According to PET-OMat-S (machine-learned potential), the Ag-Au compound AgAu in P6$_{3}$/mmc, #194 has a unit cell volume (Z = 2) of 71.31 Å³ and a volume per atom of 17.83 Å³.
At the HSE06 level, the Eu-Mg-Ga compound Eu$_{2}$MgGa$_{3}$ in Cm, #8 shows a unit cell volume of 294.7 Å³ and a number of atoms in the cell of 12.
According to r²SCAN, V$_{4}$InC$_{2}$As in P-6m2, #187 has a unit cell volume (Z = 1) of 100.1 Å³.
At the r²SCAN level, calcium yttrium telluride (Ca$_{2}$YTe$_{3}$) in P-3m1, #164 shows a unit cell volume of 186.5 Å³ and a number of formula units Z of 1.
According to r²SCAN, strontium lithium phosphide (SrLiP) in P6$_{3}$/mmc, #194 has a unit cell volume of 133.1 Å³, a number of atoms in the cell of 6 and a volume per atom of 22.18 Å³.
According to r²SCAN, the La-Rh-In compound LaRh$_{3}$In$_{2}$ in P6/mmm, #191 has a unit cell volume of 120.2 Å³ and a number of formula units Z of 1.
According to r²SCAN, lithium lead oxide (Li$_{2}$PbO$_{2}$) in Pmn2$_{1}$, #31 has a unit cell volume (20 atoms) of 280.6 Å³ and a volume per atom of 14.03 Å³.
According to r2SCAN+rVV10, Gd$_{2}$CI$_{2}$ in P-3m1, #164 has a unit cell volume of 138.6 Å³, a number of atoms in the cell of 5 and a volume per atom of 27.71 Å³.
At the r2SCAN+U level, beryllium cobalt oxide (Be$_{3}$Co$_{2}$O$_{5}$) in Cc, #9 shows a unit cell volume of 345.2 Å³ and a number of formula units Z of 4.
At the r²SCAN level, the Lu-Th-Pd compound LuThPd$_{2}$ in Pmc2$_{1}$, #26 shows a unit cell volume of 181.4 Å³ and a number of formula units Z of 2.
According to GGA-PBEsol, molybdenum bismuth fluoride (MoBiF$_{6}$) in R-3, #148 has a unit cell volume (hexagonal axes, 24 atoms) of 415.0 Å³.
According to HSE06, the Zr-Ti-Cu-Ag compound Zr$_{6}$Ti$_{4}$CuAg in I4/mmm, #139 has a unit cell volume of 477.5 Å³ and a number of atoms in the cell of 24.